Calculated properties

* N2ScY2 (space group #8): r2SCAN meta-GGA calculated band-gap energy 0.00 eV